Computed values

Calculations on hodgkinsonite (Zn2MnSiO4(OH)2) with r2SCAN+U yield a bulk over shear modulus of 2.29, a longitudinal sound speed of 5.74 km/s, a transverse sound speed of 3.02 km/s, a mean sound speed of 3.38 km/s, a Debye temperature of 458 K and a minimum lattice thermal conductivity of 1.4 W/(m K). Calculations on monoclinic ZrO2 (110) covered by hexagonal Ru (10-11) with r2SCAN+rVV10 (remark: this method failed a lab check: work of separation) yield a work of separation of 1.92 J/m². Calculations on holes in thallium tantalum selenide (Tl3TaSe4) [I-43m] with r2SCAN with spin–orbit coupling yield a Seebeck coefficient at 300 K (doping 1e+18 per cm³) of 658 μV/K, a Seebeck coefficient at 300 K (doping 1e+19 per cm³) of 460 μV/K, a Seebeck coefficient at 300 K (doping 1e+20 per cm³) of 265 μV/K and a Seebeck coefficient at 300 K (doping 1e+21 per cm³) of 98 μV/K. With DFT-r2SCAN, we obtain for LaGdCu2O2S2 [P4mm] a volume of 16.2 Å³/atom. Calculations on LaAuCd2 intermetallic [Cmcm] with DFT-r2SCAN yield a mean Bader basin volume (La) of 23.9 Å³, a mean Bader basin volume (Au) of 26.5 Å³ and a mean Bader basin volume (Cd) of 23.3 Å³. With DFT-r2SCAN, we obtain for the 119Sn Mössbauer spectrum of MnPd12Sn3 [P4/mmm] a mean isomer shift against CaSnO3 or SnO2 of 1.68 mm/s. Calculations on VNiIr2 intermetallic [R-3m] with DFT-r2SCAN yield a resistivity times mean free path along worst axis of 16.7 ×10⁻¹⁶ Ω m² and a spin polarisation of current of 10 %. With DFT-r2SCAN, we obtain for Mg2PdCu intermetallic [P4/mmm] a mean Bader basin volume (Mg) of 5.7 Å³, a mean Bader basin volume (Pd) of 26.7 Å³ and a mean Bader basin volume (Cu) of 23.9 Å³. With DFT-r2SCAN, we obtain for YSc3(BO3)4 [P-1] (temperature: 300 K) a frequency below which heat is carried (50%) of 93 cm-1 and a frequency below which heat is carried (90%) of 241 cm-1. Calculations on La3Pd4Zn4 [Immm] with optB88-vdW (remark: doubtful: it includes the strain energy of another functional's geometry) yield a formation energy of -0.74 eV/atom. Calculations on (NO2)AsF6 [C2/m] with r2SCAN with spin–orbit coupling yield a valence spin splitting of 0.00 meV, a valence spin splitting coefficient α of 0.00 eV Å, a conduction spin splitting of 0.00 meV and a conduction spin splitting coefficient α of 0.00 eV Å. With r2SCAN shifted to the HSE06 gap, we obtain for FeTiTe [F-43m] a direct absorption at 589 nm of 0.00 per μm and an efficiency of an ideal solar cell 0.5 μm thick by direct absorption of 7.1 %.